Simulation summary

Within r²SCAN, Sr2NF (R-3m) is found to have a ΔHf of -2.07 eV/atom.
BaNiO2 (P3121) was studied in r2SCAN+U, where its ΔHf equals -1.98 eV/atom.
Within PBEsol, Nb2WCN2 (P-6m2) is found to have a ΔHf of -0.75 eV/atom.
RbVO2 (I-42d) was studied in r²SCAN, where its ΔHf equals -2.21 eV/atom.
In the lab, PdSi (Pnma) shows a formation enthalpy of -57.8 kJ/mol. PdSi (palladium monosilicide) (P213) was studied in WC (remark: doubtful: it includes the strain energy of another functional's geometry), where its ΔHf equals -0.42 eV/atom.
Within r²SCAN, CdBe(SCN)4 (C2) is found to have a ΔHf of -0.03 eV/atom.
Within r2SCAN+U, Cr2AsO6 (P42/mnm) is found to have a ΔHf of -1.92 eV/atom.
NbZnGa2 (I4/mmm) was studied in r²SCAN, where its ΔHf equals -0.24 eV/atom.
NbI4Br (I4) was studied in r2SCAN+rVV10, where its ΔHf equals -0.57 eV/atom.
TaSeS (R3m) was studied in r²SCAN, where its ΔHf equals -1.07 eV/atom.
Within MACE-MPA-0 (machine-learned potential), HfSi6C7 (R3m) is found to have a ΔHf of -0.15 eV/atom.
Within r²SCAN, MgPt2Ga (P4/mmm) is found to have a ΔHf of -0.77 eV/atom.
CuIr (P4/mmm) was studied in MACE-MPA-0 (machine-learned potential), where its ΔHf equals 0.26 eV/atom.
Within r²SCAN, KAuS (Cmcm) is found to have a ΔHf of -0.88 eV/atom.
Within HSE06+D3, AgPb2Br5 (C2/c) is found to have a ΔHf of -0.84 eV/atom.
Within r²SCAN, ScRh4In3 (Im-3m) is found to have a ΔHf of -0.72 eV/atom.
Within r2SCAN+D3(BJ), CdMgS2 (P3m1) is found to have a ΔHf of -1.26 eV/atom.
Within LDA, half-Heusler TiCoAs (F-43m) is found to have a ΔHf of -0.97 eV/atom.
Within PET-OMat-S (machine-learned potential), TiMo (Pm-3m) is found to have a ΔHf of -0.03 eV/atom.
RuNiSi4 (P4/mmm) was studied in MACE-MPA-0 (machine-learned potential) (remark: doubtful: it relaxed to a cell whose proportions differ from the given one's by over 8%), where its ΔHf equals -0.37 eV/atom.
Within r²SCAN, Na2BaHgSb2 (P3m1) is found to have a ΔHf of -0.72 eV/atom.
K4WO4Te (Cm) was studied in r2SCAN+rVV10, where its ΔHf equals -1.93 eV/atom.
Within r²SCAN, LiNi3H4 (Pm-3n) is found to have a ΔHf of -0.06 eV/atom.
Li7Cu4Si4 (P-43m) was studied in r²SCAN, where its ΔHf equals -0.21 eV/atom.
Within PBE, HfSn2SiO8 (Pmmm) (remark: doubtful: it includes the strain energy of another functional's geometry) is found to have a ΔHf of -2.15 eV/atom.
La(CN2)F (P21/m) was studied in r2SCAN+rVV10, where its ΔHf equals -1.94 eV/atom.
Within HSE06, RbCoCl3 (rubidium cobalt trichloride) (Pm-3m) is found to have a ΔHf of -1.57 eV/atom.
BiPt3Se5 (P31c) was studied in PBEsol, where its ΔHf equals -0.37 eV/atom.
Within r2SCAN+rVV10, SrNiF6 (R-3m) is found to have a ΔHf of -2.79 eV/atom.
When NaSH (II, R-3m) is measured, the formation enthalpy is -56.5 kcal/mol. Within r2SCAN+rVV10, NaSH (sodium bisulfide) (R3m) is found to have a ΔHf of -0.83 eV/atom.
YCuCl4 (I41/a) was studied in r2SCAN+D4, where its ΔHf equals -1.97 eV/atom.
BaGa2GeSe6 (BGGSe) (P1) was studied in r2SCANh, where its ΔHf equals -1.02 eV/atom.